First-principles data

Within PET-MAD-S 1.6 (machine-learned potential), TiRh5 [Cmmm] is found to have an arithmetic mean of the Voigt and Reuss shear moduli of 123.9 GPa, an E<sub>Hill</sub> of 312.2 GPa, a Poisson's ratio (Voigt–Reuss–Hill average) of 0.260, a polycrystalline longitudinal sound velocity of 5.854 km s⁻¹, an aggregate shear-wave velocity V<sub>S</sub> of 3.333 km s⁻¹ and a θ<sub>D</sub> from elastic constants of 458.1 K.
Within PET-OMat-S (machine-learned potential), HgZn3SeTe3 [Amm2] is found to have an arithmetic mean of the Voigt and Reuss shear moduli of 18.51 GPa, an E<sub>Hill</sub> of 48.31 GPa, a Poisson's ratio (Voigt–Reuss–Hill average) of 0.305, a polycrystalline longitudinal sound velocity of 3.323 km s⁻¹, an aggregate shear-wave velocity V<sub>S</sub> of 1.760 km s⁻¹ and a θ<sub>D</sub> from elastic constants of 188.9 K.
ZnInGaSe3Te [P1] was studied in SevenNet-l3i5 (machine-learned potential), where its arithmetic mean of the Voigt and Reuss shear moduli equals 16.32 GPa, its E<sub>Hill</sub> equals 41.54 GPa, its Poisson's ratio (Voigt–Reuss–Hill average) equals 0.273, its polycrystalline longitudinal sound velocity equals 3.208 km s⁻¹, its aggregate shear-wave velocity V<sub>S</sub> equals 1.793 km s⁻¹ and its θ<sub>D</sub> from elastic constants equals 194.0 K.
CN<sub>2</sub>Nb<sub>2</sub>Ta [Cm, #8] was studied in PET-OMat-S (machine-learned potential), where its arithmetic mean of the Voigt and Reuss shear moduli equals 194.6 GPa, its E<sub>Hill</sub> equals 480.9 GPa, its Poisson's ratio (Voigt–Reuss–Hill average) equals 0.236, its polycrystalline longitudinal sound velocity equals 7.497 km s⁻¹, its aggregate shear-wave velocity V<sub>S</sub> equals 4.409 km s⁻¹ and its θ<sub>D</sub> from elastic constants equals 649.3 K.
ZrTiPd2Si4 [P4mm] was studied in PET-OMAD-S (machine-learned potential), where its arithmetic mean of the Voigt and Reuss shear moduli equals 77.95 GPa, its E<sub>Hill</sub> equals 195.8 GPa, its elastic stiffness c11 equals 222.2 GPa, its elastic stiffness c12 equals 131.0 GPa, its elastic stiffness c13 equals 81.27 GPa and its elastic stiffness c33 equals 190.2 GPa.
CuInO<sub>4</sub>Si [Imma, #74] was studied in PBEsol, where its arithmetic mean of the Voigt and Reuss shear moduli equals 50.22 GPa, its E<sub>Hill</sub> equals 134.6 GPa, its Poisson's ratio (Voigt–Reuss–Hill average) equals 0.340, its polycrystalline longitudinal sound velocity equals 5.969 km s⁻¹ and its aggregate shear-wave velocity V<sub>S</sub> equals 2.939 km s⁻¹.
Within PBEsol, Hg<sub>2</sub>Mg<sub>2</sub>Se<sub>3</sub>Te [P3m1, #156] is found to have an arithmetic mean of the Voigt and Reuss shear moduli of 13.10 GPa, an E<sub>Hill</sub> of 35.86 GPa, an elastic stiffness c11 of 64.18 GPa, an elastic stiffness c12 of 39.73 GPa, an elastic stiffness c13 of 32.30 GPa and an elastic stiffness c33 of 72.34 GPa.
Within PET-OMAD-S (machine-learned potential), Ti3NbAl4 [C2/m] is found to have an arithmetic mean of the Voigt and Reuss shear moduli of 63.99 GPa, an E<sub>Hill</sub> of 161.4 GPa, a Poisson's ratio (Voigt–Reuss–Hill average) of 0.261, a polycrystalline longitudinal sound velocity of 6.641 km s⁻¹, an aggregate shear-wave velocity V<sub>S</sub> of 3.775 km s⁻¹ and a θ<sub>D</sub> from elastic constants of 496.6 K.